{"compound": "CS2 (carbon disulphide)", "space_group": "Cmce", "method": "HSE06+BSE", "binding energy of the first direct exciton [eV]": 2.966, "spectral position of the lowest-energy bright exciton [eV]": 3.391}
{"compound": "LiCa2AlO4", "space_group": "I-42m", "method": "HSE06+BSE", "binding energy of the first direct exciton [eV]": 0.848, "spectral position of the lowest-energy bright exciton [eV]": 4.629, "real part of the complex refractive index at 589 nm with excitonic effects": 1.779}
{"compound": "CH3F2NOS", "space_group": "P-1", "system": "biaxially strained by -1% in the (100) plane", "method": "HSE06+BSE", "binding energy of the first direct exciton [eV]": 3.041, "spectral position of the lowest-energy bright exciton [eV]": 5.360, "real part of the complex refractive index at 589 nm with excitonic effects": 1.585}
{"compound": "BaPb2F6", "space_group": "Immm", "system": "at 2.5 GPa", "method": "HSE06+BSE", "binding energy of the first direct exciton [eV]": 1.042, "spectral position of the lowest-energy bright exciton [eV]": 5.215, "real part of the complex refractive index at 589 nm with excitonic effects": 1.889}
{"compound": "CaB2HfO6", "space_group": "R-3c", "method": "HSE06+BSE", "binding energy of the first direct exciton [eV]": 1.125, "spectral position of the lowest-energy bright exciton [eV]": 5.880, "real part of the complex refractive index at 589 nm with excitonic effects": 1.830}
{"compound": "CsKWO2F4", "space_group": "Cm", "system": "+3% biaxial strain in the (001) plane", "method": "HSE06+BSE", "binding energy of the first direct exciton [eV]": 3.370}
{"compound": "Be2CdZn2S5", "space_group": "R3m", "system": "at 16 GPa", "method": "HSE06+BSE", "binding energy of the first direct exciton [eV]": 0.288, "spectral position of the lowest-energy bright exciton [eV]": 3.080, "real part of the complex refractive index at 589 nm with excitonic effects": 2.488}
{"compound": "face-centered cubic argon", "method": "HSE06+BSE", "remark": "doubtful: the result may owe much to the strain of another method's geometry", "binding energy of the first direct exciton [eV]": 2.520, "real part of the complex refractive index at 589 nm with excitonic effects": 1.388, "experiment": "exciton binding energy 2.1 eV (solid, Frenkel exciton, gap minus lowest exciton energy), refractive index 1.29 (solid, at 488 nm, 60 K)"}
{"compound": "Rb2BeO2", "space_group": "I4/mmm", "system": "same cell size and shape as K2BeO2", "method": "HSE06+BSE", "binding energy of the first direct exciton [eV]": 0.865, "real part of the complex refractive index at 589 nm with excitonic effects": 1.782}
{"compound": "HfO2", "space_group": "P42/nmc", "method": "HSE06+BSE", "binding energy of the first direct exciton [eV]": 0.405, "real part of the complex refractive index at 589 nm with excitonic effects": 2.249, "experiment": "HfO2 (phase not stated): refractive index 1.95 (infrared)"}
{"compound": "Na4OBr2", "space_group": "I4/mmm", "method": "HSE06+BSE", "binding energy of the first direct exciton [eV]": 0.700, "spectral position of the lowest-energy bright exciton [eV]": 2.714, "real part of the complex refractive index at 589 nm with excitonic effects": 1.906}
{"compound": "CaCdC2O6", "space_group": "R-3", "system": "same cell size and shape as CaMgC2O6", "method": "G0W0+BSE", "binding energy of the first direct exciton [eV]": 2.392, "spectral position of the lowest-energy bright exciton [eV]": 6.518, "real part of the complex refractive index at 589 nm with excitonic effects": 1.786}
{"compound": "ZrP2O6H2", "space_group": "P-3m1", "system": "biaxially strained by +1.6% in the (0001) plane", "method": "HSE06+BSE", "binding energy of the first direct exciton [eV]": 1.113, "real part of the complex refractive index at 589 nm with excitonic effects": 1.831}
{"compound": "BeCN2", "space_group": "I-4m2", "system": "-1% uniaxial strain parallel to [001]", "method": "HSE06+BSE", "binding energy of the first direct exciton [eV]": 1.255, "real part of the complex refractive index at 589 nm with excitonic effects": 2.034}
{"compound": "KSnF3 (potassium trifluorostannate(II))", "space_group": "P2_1/m", "method": "HSE06+BSE", "binding energy of the first direct exciton [eV]": 1.276, "spectral position of the lowest-energy bright exciton [eV]": 3.365, "real part of the complex refractive index at 589 nm with excitonic effects": 1.954}
{"compound": "β-cristobalite silicon dioxide", "space_group": "I-42d", "method": "HSE06+BSE", "binding energy of the first direct exciton [eV]": 1.475, "real part of the complex refractive index at 589 nm with excitonic effects": 1.501, "experiment": "SiO2 (phase not stated): refractive index 1.55 (mean index); SiO2 (α-quartz, P3121): exciton binding energy 0.6 eV (single crystal, approximate, absorption edge minus first exciton peak)"}
{"compound": "2H-tin(IV) sulfide", "system": "applied [1-100]–[11-20] shear of +2.4%", "method": "HSE06+BSE", "binding energy of the first direct exciton [eV]": 0.415}
{"compound": "CaTa2O6 (calcium metatantalate)", "space_group": "C2/m", "method": "HSE06+BSE", "binding energy of the first direct exciton [eV]": 1.055, "spectral position of the lowest-energy bright exciton [eV]": 5.242, "real part of the complex refractive index at 589 nm with excitonic effects": 2.051}
{"compound": "Sc6TeO12", "space_group": "R-3", "system": "at 12 gigapascals", "method": "G0W0+BSE", "binding energy of the first direct exciton [eV]": 0.650, "power reflection coefficient at 589 nm [%]": 12.71, "refractive index at 589 nm": 2.108}
{"compound": "Ti2PdS6", "space_group": "P-1", "system": "sheet, 1-layer", "method": "HSE06+BSE", "binding energy of the first direct exciton [eV]": 0.496, "spectral position of the lowest-energy bright exciton [eV]": 0.891}
{"compound": "HfThBr8", "space_group": "I-4m2", "system": "same cell size and shape as HfThCl8", "method": "HSE06+BSE", "remark": "doubtful", "binding energy of the first direct exciton [eV]": 0.475, "real part of the complex refractive index at 589 nm with excitonic effects": 2.478}
{"compound": "scheelite-type strontium tungstate", "system": "+1.6% strain along the [110] axis, no transverse cell relaxation", "method": "HSE06+BSE", "binding energy of the first direct exciton [eV]": 1.830, "spectral position of the lowest-energy bright exciton [eV]": 4.571, "real part of the complex refractive index at 589 nm with excitonic effects": 1.940, "experiment": "unstrained SrWO4 (I41/a): refractive index 1.8618 (at 589 nm, in the basal plane)"}
{"compound": "Ag3SnF7", "space_group": "R3m", "method": "HSE06+BSE", "binding energy of the first direct exciton [eV]": 0.922}
{"compound": "AsF4", "space_group": "P1", "system": "at 1.5 gigapascals", "method": "G0W0+BSE", "binding energy of the first direct exciton [eV]": 3.239, "spectral position of the lowest-energy bright exciton [eV]": 6.210, "real part of the complex refractive index at 589 nm with excitonic effects": 1.558}
{"compound": "Ba2LaTaO6", "space_group": "C2/m", "method": "HSE06+BSE", "remark": "doubtful", "binding energy of the first direct exciton [eV]": 0.607, "real part of the complex refractive index at 589 nm with excitonic effects": 2.184}
{"compound": "Ba2MgF6", "space_group": "I4/mmm", "method": "HSE06+BSE", "binding energy of the first direct exciton [eV]": 1.216, "spectral position of the lowest-energy bright exciton [eV]": 8.133, "real part of the complex refractive index at 589 nm with excitonic effects": 1.604}
{"compound": "SnSiO4", "space_group": "I-4", "system": "biaxially strained by +1.5% in the (001) plane", "method": "HSE06+BSE", "binding energy of the first direct exciton [eV]": 1.556, "spectral position of the lowest-energy bright exciton [eV]": 4.104, "real part of the complex refractive index at 589 nm with excitonic effects": 1.692}
{"compound": "CsBeBrCl2", "space_group": "Cc", "method": "HSE06+BSE", "binding energy of the first direct exciton [eV]": 0.864, "spectral position of the lowest-energy bright exciton [eV]": 5.601, "real part of the complex refractive index at 589 nm with excitonic effects": 1.774}
{"compound": "scheelite-type strontium molybdate", "method": "HSE06+BSE", "binding energy of the first direct exciton [eV]": 1.766, "spectral position of the lowest-energy bright exciton [eV]": 3.791, "real part of the complex refractive index at 589 nm with excitonic effects": 1.978, "experiment": "refractive index 1.94 (scheelite, single crystal)"}
{"compound": "Pt3TeSe5", "space_group": "R3", "system": "sheet, 1-layer", "method": "HSE06+BSE", "binding energy of the first direct exciton [eV]": 0.512, "spectral position of the lowest-energy bright exciton [eV]": 1.539}
{"compound": "CsLaS2O8", "space_group": "P-3m1", "method": "HSE06+BSE", "remark": "doubtful", "binding energy of the first direct exciton [eV]": 1.788, "spectral position of the lowest-energy bright exciton [eV]": 5.135, "real part of the complex refractive index at 589 nm with excitonic effects": 1.625}
{"compound": "Ba3Hf2PbO9", "space_group": "P-3m1", "method": "HSE06+BSE", "binding energy of the first direct exciton [eV]": 0.784, "real part of the complex refractive index at 589 nm with excitonic effects": 2.228}